First-principles data

Crystal	Symmetry	Functional	Lead of the best antiparallel order over parallel spins by the RPA [meV per magnetic atom]
MnO	R-3m	derived from the RPA on the spins' coupling (on r2SCAN+U's orbitals)	89